DFT results

Calculations on Sn3PO4F3 in P1 (on the lattice of Ge3PO4F3) with r²SCAN yield a lowest optical phonon at the zone centre (negative if imaginary) of 58.67 cm⁻¹, a mean electronic relative permittivity of 3.583 and a long-wavelength refractive index (mean over directions) of 1.893. Calculations on Ca4PCl5 in C2/m (+2% uniaxial strain along [100]) with r²SCAN yield a lowest optical phonon at the zone centre (negative if imaginary) of 58.83 cm⁻¹, a mean electronic relative permittivity of 3.285 and a long-wavelength refractive index (mean over directions) of 1.813. Calculations on Mg2SSe in I-42d with r²SCAN yield a lowest optical phonon at the zone centre (negative if imaginary) of 96.58 cm⁻¹, a mean lattice thermal conductivity at 300 K of 13.80 W/(m K), a lattice thermal conductivity across the c axis at 300 K of 13.72 W/(m K), a lattice thermal conductivity along the c axis at 300 K of 13.97 W/(m K) and a mean lattice thermal conductivity at 300 K with a single isotope of each element of 14.52 W/(m K). Calculations on Zr6Al2GaC3 in C2/m with PET-OMAD-S (machine-learned potential) yield a lowest optical phonon at the zone centre (negative if imaginary) of 93.13 cm⁻¹. With GGA-PBEsol, we obtain for YSc2AlN4 in R-3m (at 9 GPa) a lowest optical phonon at the zone centre (negative if imaginary) of 149.4 cm⁻¹. With GGA-PBEsol, we obtain for Na5NpO6 in C2/m (+2.25% biaxial strain in the (100) plane, other dimensions held) a lowest optical phonon at the zone centre (negative if imaginary) of 47.60 cm⁻¹, a mean electronic relative permittivity of 3.351 and a long-wavelength refractive index (mean over directions) of 1.831. Calculations on VFe2Al in Fm-3m with GGA-PBEsol yield a lowest optical phonon at the zone centre (negative if imaginary) of 236.8 cm⁻¹. Calculations on CaAuCuGe2 in I-4m2 with r²SCAN yield a lowest optical phonon at the zone centre (negative if imaginary) of 28.59 cm⁻¹.